Simulation summary

- GdMn₄Fe₂Sn₆ (Cmm2, #35): PBE+U (remark: another spin order may be lower) total magnetic moment 6.59 μB/formula unit
- Y₂MnV₃Al₄C₂ (Fmmm, #69): DFT (r2SCAN) (remark: not the ground state) M_tot 3.98 μB per formula unit
- TbNi₂Si₂ (I4/mmm, #139): DFT (r2SCAN) (remark: 4f moments left out) M_tot 0.00 μB per formula unit
- Zn₃Ti₄Mo₃O₂₀ (P2/c, #13): r²SCANh net moment per formula unit 0.00 μB
- Cd₂InBi₅ (Cm, #8): r²SCAN+rVV10 M_tot 0.00 μB per formula unit
- SmZrF7 (P21): DFT (r2SCAN) (remark: 4f moments left out) magnetic moment 0.00 μB per formula unit
- LiNbO3-type TiMnO₃: DFT (LDA) (remark: not the ground state) net moment 5.00 μB/formula unit
- Ba₄SrFeRu₂O₁₂ (Fmm2, #42): r²SCAN+U net magnetic moment 0.00 μB/formula unit
- GeSi₇ (I4̄2m, #121): DFT (r2SCAN) total spin moment per formula unit 0.00 μB
- LiNbZn₆ (Fm3̄m, #225): DFT (r2SCAN) (remark: the magnetic order is undecided) magnetic moment per formula unit 0.31 μB
- CsAlAs₂SeS₄ (P1, #1): DFT (r2SCAN) magnetic moment 0.00 μB per formula unit
- SnMoO4 (P213): DFT (r2SCAN) magnetic moment 0.00 μB/formula unit